DFT results

Compound & Symmetry & Case & Method & Sn Mössbauer isomer shift with respect to CaSnO$_{3}$ or SnO$_{2}$ [mm/s] & QS(Sn) [mm/s] & Sn-site V$_{zz}$ [×10²¹ V/m²] & tin electric field gradient (EFG) asymmetry parameter \\
\hline
thoreaulite (Ta$_{2}$SnO$_{6}$) & - & Sn-119 Moessbauer spectrometry & r²SCAN & 3.43 & 1.73 & -20.6 & 0.25 \\
LaScMgSn2 & I-4m2 & 119Sn Mössbauer spectrum & r²SCAN & 1.86 & 1.32 & -14.6 & 0.75 \\
SnSc$_{2}$K$_{2}$S$_{6}$ & C2/m, #12 & Sn-119 Moessbauer spectrometry & r2SCAN+rVV10 & 1.04 & 0.22 & -2.58 & 0.32 \\
SnRhEr & P$\bar{6}$2m, #189 & Sn-119 Moessbauer spectrometry & r²SCAN & 1.68 & 0.82 & -9.04 & 0.79 \\
SnAu$_{14}$Pd & Amm2, #38 & Sn-119 Moessbauer spectrometry & r²SCAN & 1.96 & 0.58 & -6.77 & 0.51 \\
SnInNi$_{2}$ & Pmmn, #59 & Sn-119 Moessbauer spectrometry & r²SCAN & 1.89 & -0.90 & 10.8 & 0.25 \\